| compound | symmetry | case | theory | result |
|---|---|---|---|---|
| Sc3RuGa2Zn3 | P-62m | - | PBEsol+DMFT | linear specific heat coefficient γ 20.457 mJ/(mol K²) |
| IrCo2Ni | P-6m2 | (11-20) surface, 3.9 Å film | PBEsol+DMFT | linear specific heat coefficient γ 153.24 mJ/(mol K²) |
| TbFe4Al8 | No. 139 | - | DFT-r2SCAN | energy above the convex hull 0.0 meV/atom; Fermi-level density of states 0.48 per eV per atom; band value of the electronic specific heat coefficient 14.7 mJ/(mol K²); density ρ 5.23 g cm⁻³; total magnetic moment μ_tot excluding 4f electrons 7.07 μB per formula unit |
| Nb3V8Al | No. 156 | - | DFT-r2SCAN | energy above the convex hull 108 meV/atom; E_coh per atom 5.06 eV atom⁻¹; Fermi-level density of states 1.11 per eV per atom; band value of the electronic specific heat coefficient 31.6 mJ/(mol K²); density ρ 6.65 g cm⁻³ |
| TiMoS3Se | No. 156 | - | PBEsol+DMFT | linear specific heat coefficient γ 3.852 mJ/(mol K²) |
| tetragonal YOF | - | - | DFT-r2SCAN | isochoric heat capacity C_V at T = 50 K 8.7 J/(mol K); isochoric heat capacity C_V at T = 100 K 27.3 J/(mol K); isochoric heat capacity C_V at T = 200 K 51.3 J/(mol K); isochoric heat capacity C_V at T = 298 K 61.8 J/(mol K); isochoric heat capacity C_V at T = 600 K 71.1 J/(mol K); isochoric heat capacity C_V at T = 1000 K 73.5 J/(mol K) |
| Ti3N2 | No. 71 | - | a learned potential, harmonic, at constant volume, without any electrons' part, on a structure that the potential relaxed and DFT didn't | constant-volume heat capacity C_V at 298 K (MLIP, harmonic approximation) 91.5 J/(mol K) |
| WMoRuPt | No. 47 | - | DFT-r2SCAN | minimum optical phonon frequency ω_min at the Γ point (imaginary modes negative) 110.6 cm⁻¹; linear CTE α_avg (300 K) 6.780 ×10⁻⁶ K⁻¹; Grüneisen parameter at 300 K 2.395; heat capacity C_p at 300 K 97.80 J/(mol K); entropy at 298.15 K 136.00 J/(mol K) |
| Sr2MgWO6 | I4/m | - | r2SCAN, harmonic, at constant volume | isochoric heat capacity at 298 K from r2SCAN harmonic lattice dynamics 195 J/(mol K) |
| NaTiHfTe4 | No. 8 | lattice fixed to that of NaCrHfTe4 | PBEsol+DMFT | linear specific heat coefficient γ 17.213 mJ/(mol K²) |
| Sc2Ni2Zn | No. 71 | - | DFT-r2SCAN | energy above the convex hull 0.0 meV/atom; E_coh per atom 4.26 eV atom⁻¹; Fermi-level density of states 0.59 per eV per atom; band value of the electronic specific heat coefficient 7.00 mJ/(mol K²); density ρ 5.79 g cm⁻³ |
| (100)-oriented CaIrNiP2 surface | No. 119 | 5.9 Å thick layer | PBEsol+DMFT | linear specific heat coefficient γ 7.520 mJ/(mol K²) |